Simulation summary

(SOCl2)(PO2Cl3) in P1; r2SCAN+D4; net moment 0.00 μB per atom
BiCdO₂I in P4/nmm; r2SCAN+rVV10; net moment 0.00 μB per atom
GaSCl in Pmn2₁; r2SCAN+rVV10; net moment 0.00 μB per atom
Hg₂As₃Br in C2/c; r2SCAN+rVV10; net moment 0.00 μB per atom
Cs₂TeO₃ (caesium tellurite) in P321; DFT (r2SCAN); net moment 0.00 μB per atom
Ti₄H₇ in P4̄3m; DFT (r2SCAN); net moment 0.00 μB per atom
LiCuNiF₆ in R3; r2SCAN+U; net moment 0.00 μB per atom
β-lithium beryllium silicate; DFT (r2SCAN); net moment 0.00 μB per atom